Simulation summary

tetragonal AuMn2 in I4/mmm, tetragonal
functional: r²SCAN
unit cell volume (Z = 2): 93.66 Å³
volume per atom: 15.61 Å³

trigonal PbSSeZn in P3m1, trigonal
functional: GGA-PBEsol
unit cell volume: 98.77 Å³
number of formula units Z: 1

LiYSn in P63mc
functional: r²SCAN+rVV10
volume of the conventional unit cell (Z = 2): 138.1 Å³

cubic LaTh3 in Pm-3m, cubic
functional: r²SCAN+rVV10
cell volume: 127.5 Å³
number of atoms in the cell: 4
volume per atom: 31.87 Å³

trigonal Al2GaSb3 in P3m1, trigonal
functional: MACE-MPA-0 (machine-learned potential)
unit cell volume (6 atoms): 179.2 Å³

cubic SbTeTh2 in Fm-3m, cubic
functional: r²SCAN
unit cell volume (Z = 4): 460.8 Å³

Sr5TaSb3O15 in P3m1
functional: r²SCAN
unit cell volume: 320.6 Å³
number of atoms in the cell: 24
volume per atom: 13.36 Å³

hexagonal Be3O4Sr in P-62c, hexagonal
functional: r²SCANh
conventional cell volume (Z = 2): 161.4 Å³
volume per atom: 10.09 Å³

tetragonal GeLaPt2Si in P4/nmm, tetragonal
functional: GGA-PBE
unit cell volume (10 atoms): 191.4 Å³

tetragonal Al6HfSn4Ti in I-42m, tetragonal
functional: r²SCAN
unit cell volume: 474.0 Å³
number of formula units Z: 2
volume per atom: 19.75 Å³

O2Ti-II in Pbcn, orthorhombic
functional: r²SCAN
cell volume V (Z = 4): 122.6 Å³
volume per atom: 10.22 Å³

tetragonal BaGaN in P4/nmm, tetragonal
functional: r²SCAN
conventional cell volume: 132.3 Å³
number of atoms in the cell: 6
volume per atom: 22.05 Å³

tetragonal O8TiZr3 in I-42m, tetragonal
functional: GGA-PBEsol
unit-cell volume: 261.8 Å³
number of formula units Z: 2
volume per atom: 10.91 Å³

orthorhombic B4Mo3Pt in Pmmm, orthorhombic
functional: GGA-PBEsol
unit-cell volume: 82.04 Å³
number of formula units Z: 1

Zr4CoNi in I422
functional: EAM (force field)
volume of the conventional unit cell (12 atoms): 215.7 Å³

monoclinic GePb2S4 in C2/c, monoclinic
functional: r²SCAN
conventional cell volume: 819.8 Å³
number of atoms in the cell: 28